First-principles data

| crystal | symmetry | theory | result |
|---|---|---|---|
| Sc2Pt2Zn | No. 127 | DFT-r2SCAN | energy above the hull (EAH) 109 meV/atom; cohesive energy of the solid 5.21 eV/atom; DOS at E_F 0.69 per eV per atom; bare Sommerfeld coefficient 8.10 mJ/(mol K²); volumetric mass density 9.95 g cm⁻³; formation enthalpy with spin-orbit coupling -1.007 eV/atom |
| Y6AgGa2 | No. 71 | DFT-r2SCAN | energy above the hull (EAH) 22 meV/atom; cohesive energy of the solid 4.11 eV/atom; DOS at E_F 0.54 per eV per atom; bare Sommerfeld coefficient 11.43 mJ/(mol K²); volumetric mass density 5.31 g cm⁻³ |
| Sc2Mo | No. 12 | DFT-r2SCAN | energy above the hull (EAH) 56 meV/atom; cohesive energy of the solid 4.51 eV/atom; DOS at E_F 0.82 per eV per atom; bare Sommerfeld coefficient 5.82 mJ/(mol K²); volumetric mass density 4.87 g cm⁻³ |
| LiMgPtAl | No. 216 | DFT-r2SCAN | energy above the hull (EAH) 0.0 meV/atom; cohesive energy of the solid 3.92 eV/atom; DOS at E_F 0.31 per eV per atom; bare Sommerfeld coefficient 2.92 mJ/(mol K²); volumetric mass density 7.07 g cm⁻³; formation enthalpy with spin-orbit coupling -0.766 eV/atom |
| LaMg3Rh8 | No. 160 | DFT-r2SCAN | energy above the hull (EAH) 75 meV/atom; cohesive energy of the solid 4.74 eV/atom; DOS at E_F 0.83 per eV per atom; bare Sommerfeld coefficient 23.4 mJ/(mol K²); volumetric mass density 8.56 g cm⁻³ |
| Sc2Zn16Sn | No. 160 | DFT-r2SCAN | energy above the hull (EAH) 28 meV/atom; cohesive energy of the solid 2.02 eV/atom; DOS at E_F 0.24 per eV per atom; bare Sommerfeld coefficient 10.6 mJ/(mol K²); volumetric mass density 7.08 g cm⁻³; formation enthalpy with spin-orbit coupling -0.181 eV/atom |
| PdGeSe | P21/c | DFT-r2SCAN | energy above the hull (EAH) 12 meV/atom; cohesive energy of the solid 3.93 eV/atom; DOS at E_F 0.06 per eV per atom; bare Sommerfeld coefficient 0.42 mJ/(mol K²); volumetric mass density 7.38 g cm⁻³ |
| YZn11 | I41/amd | DFT-r2SCAN | energy above the hull (EAH) 0.0 meV/atom; cohesive energy of the solid 1.92 eV/atom; DOS at E_F 0.21 per eV per atom; bare Sommerfeld coefficient 5.9 mJ/(mol K²); volumetric mass density 7.36 g cm⁻³ |
| Mg5Cu4 | C2/m | DFT-r2SCAN | energy above the hull (EAH) 64 meV/atom; cohesive energy of the solid 2.72 eV/atom; DOS at E_F 0.24 per eV per atom; bare Sommerfeld coefficient 5.13 mJ/(mol K²); volumetric mass density 4.33 g cm⁻³ |
| Zr3Cu3Zn8 | No. 71 | DFT-r2SCAN | energy above the hull (EAH) 43 meV/atom; cohesive energy of the solid 3.14 eV/atom; DOS at E_F 0.45 per eV per atom; bare Sommerfeld coefficient 15.0 mJ/(mol K²); volumetric mass density 7.68 g cm⁻³ |
| UPdSi | No. 62 | DFT-r2SCAN | energy above the hull (EAH) 0.0 meV/atom; cohesive energy of the solid 5.39 eV/atom; DOS at E_F 0.75 per eV per atom; bare Sommerfeld coefficient 5.31 mJ/(mol K²); volumetric mass density 10.74 g cm⁻³; formation enthalpy with spin-orbit coupling -0.648 eV/atom |
| BaZrP | No. 129 | r²SCAN+rVV10 | energy above the hull (EAH) 101 meV/atom; cohesive energy of the solid 4.96 eV/atom; DOS at E_F 0.48 per eV per atom; bare Sommerfeld coefficient 3.42 mJ/(mol K²); volumetric mass density 4.56 g cm⁻³ |
| Fe4Pd2Pt3 | No. 12 | DFT-r2SCAN | energy above the hull (EAH) 31 meV/atom; cohesive energy of the solid 5.13 eV/atom; DOS at E_F 0.65 per eV per atom; bare Sommerfeld coefficient 13.86 mJ/(mol K²); volumetric mass density 13.41 g cm⁻³; formation enthalpy with spin-orbit coupling -0.240 eV/atom |
| La2Os2Cl | No. 194 | r²SCAN+rVV10 | energy above the hull (EAH) 0.0 meV/atom; cohesive energy of the solid 6.28 eV/atom; DOS at E_F 0.60 per eV per atom; bare Sommerfeld coefficient 7.05 mJ/(mol K²); volumetric mass density 8.90 g cm⁻³; formation enthalpy with spin-orbit coupling -0.894 eV/atom |
| AgCr2Se4 | No. 227 | DFT-r2SCAN | energy above the hull (EAH) 0.0 meV/atom; cohesive energy of the solid 3.50 eV/atom; DOS at E_F 0.39 per eV per atom; bare Sommerfeld coefficient 6.44 mJ/(mol K²); volumetric mass density 5.77 g cm⁻³ |
| YFeSb2 | No. 129 | DFT-r2SCAN | energy above the hull (EAH) 108 meV/atom; cohesive energy of the solid 4.06 eV/atom; DOS at E_F 0.35 per eV per atom; bare Sommerfeld coefficient 3.28 mJ/(mol K²); volumetric mass density 6.98 g cm⁻³; formation enthalpy with spin-orbit coupling -0.591 eV/atom |